At the DFT (r2SCAN) level, La2MgTiO6 in P21/c shows an RMS atomic displacement (La, a axis, 298 K) of 0.073 Å, a r.m.s. amplitude of vibration of lanthanum parallel to the b axis at 298 K of 0.077 Å, a La c-axis RMS displacement at 298 K of 0.073 Å, an RMS atomic displacement (Mg, a axis, 298 K) of 0.066 Å, a r.m.s. amplitude of vibration of magnesium parallel to the b axis at 298 K of 0.066 Å and a Mg c-axis RMS displacement at 298 K of 0.067 Å.

At the DFT (r2SCAN) level, CuMg$_2$V$_2$O$_8$ in P2$_1$/c shows an RMS atomic displacement (V, a axis, 298 K) of 0.061 Å, a r.m.s. amplitude of vibration of vanadium parallel to the b axis at 298 K of 0.064 Å, a V c-axis RMS displacement at 298 K of 0.069 Å, an RMS atomic displacement (O, a axis, 298 K) of 0.083 Å, a r.m.s. amplitude of vibration of oxygen parallel to the b axis at 298 K of 0.080 Å and an O c-axis RMS displacement at 298 K of 0.084 Å.

According to DFT (r2SCAN), SrZnSbF in P4/nmm has a Sr c-axis RMS displacement at 298 K of 0.129 Å, a u$_{rms}$ of Sr perpendicular to c at 298 K of 0.105 Å, a Zn c-axis RMS displacement at 298 K of 0.144 Å, a u$_{rms}$ of Zn perpendicular to c at 298 K of 0.126 Å, a Sb c-axis RMS displacement at 298 K of 0.120 Å and a u$_{rms}$ of Sb perpendicular to c at 298 K of 0.110 Å.

According to DFT (r2SCAN), matlockite-type barium fluoride chloride in P4/nmm has a Ba c-axis RMS displacement at 298 K of 0.104 Å, a u$_{rms}$ of Ba perpendicular to c at 298 K of 0.095 Å, a Cl c-axis RMS displacement at 298 K of 0.121 Å, a u$_{rms}$ of Cl perpendicular to c at 298 K of 0.124 Å, a F c-axis RMS displacement at 298 K of 0.117 Å and a u$_{rms}$ of F perpendicular to c at 298 K of 0.113 Å.

At the r2SCAN+rVV10 level, VSbSe$_3$ in Pnma shows an RMS atomic displacement (Se, a axis, 298 K) of 0.118 Å, a r.m.s. amplitude of vibration of selenium parallel to the b axis at 298 K of 0.091 Å and a Se c-axis RMS displacement at 298 K of 0.104 Å.

At the r2SCAN+rVV10 level, kawazulite (Bi$_2$Te$_2$Se) shows a Bi c-axis RMS displacement at 298 K of 0.132 Å, a u$_{rms}$ of Bi perpendicular to c at 298 K of 0.108 Å, a Te c-axis RMS displacement at 298 K of 0.121 Å, a u$_{rms}$ of Te perpendicular to c at 298 K of 0.105 Å, a Se c-axis RMS displacement at 298 K of 0.110 Å and a u$_{rms}$ of Se perpendicular to c at 298 K of 0.102 Å.

At the DFT (r2SCAN) level, potassium dawsonite (KAl(CO$_3$)(OH)$_2$) shows an RMS atomic displacement (O, a axis, 298 K) of 0.159 Å, a r.m.s. amplitude of vibration of oxygen parallel to the b axis at 298 K of 0.099 Å and an O c-axis RMS displacement at 298 K of 0.101 Å.

According to r2SCAN+U, FeIn$_2$PuO$_8$ in Cmmm has an RMS atomic displacement (Fe, a axis, 298 K) of 0.062 Å, a r.m.s. amplitude of vibration of iron parallel to the b axis at 298 K of 0.136 Å, a Fe c-axis RMS displacement at 298 K of 0.068 Å, an RMS atomic displacement (In, a axis, 298 K) of 0.069 Å, a r.m.s. amplitude of vibration of indium parallel to the b axis at 298 K of 0.077 Å and an In c-axis RMS displacement at 298 K of 0.058 Å.

According to r2SCAN+rVV10, LaSe2 in P21/c has an RMS atomic displacement (La, a axis, 298 K) of 0.091 Å, a r.m.s. amplitude of vibration of lanthanum parallel to the b axis at 298 K of 0.084 Å, a La c-axis RMS displacement at 298 K of 0.085 Å, an RMS atomic displacement (Se, a axis, 298 K) of 0.089 Å, a r.m.s. amplitude of vibration of selenium parallel to the b axis at 298 K of 0.098 Å and a Se c-axis RMS displacement at 298 K of 0.094 Å.

According to DFT (r2SCAN), SrAg$_2$Ge$_2$ in I4/mmm has a Sr c-axis RMS displacement at 298 K of 0.104 Å, a u$_{rms}$ of Sr perpendicular to c at 298 K of 0.095 Å, an Ag c-axis RMS displacement at 298 K of 0.109 Å, a u$_{rms}$ of Ag perpendicular to c at 298 K of 0.118 Å, a Ge c-axis RMS displacement at 298 K of 0.096 Å and a u$_{rms}$ of Ge perpendicular to c at 298 K of 0.101 Å.

According to DFT (r2SCAN), stannite CZGeSe in I$\bar{4}$2m has a Cu c-axis RMS displacement at 298 K of 0.130 Å, a u$_{rms}$ of Cu perpendicular to c at 298 K of 0.126 Å, a Zn c-axis RMS displacement at 298 K of 0.119 Å, a u$_{rms}$ of Zn perpendicular to c at 298 K of 0.113 Å, a Ge c-axis RMS displacement at 298 K of 0.092 Å and a u$_{rms}$ of Ge perpendicular to c at 298 K of 0.091 Å.

According to DFT (r2SCAN), La$_4$Ga$_6$O$_{15}$ in Ima2 has an RMS atomic displacement (La, a axis, 298 K) of 0.087 Å, a r.m.s. amplitude of vibration of lanthanum parallel to the b axis at 298 K of 0.073 Å, a La c-axis RMS displacement at 298 K of 0.075 Å, an RMS atomic displacement (Ga, a axis, 298 K) of 0.082 Å, a r.m.s. amplitude of vibration of gallium parallel to the b axis at 298 K of 0.088 Å and a Ga c-axis RMS displacement at 298 K of 0.070 Å.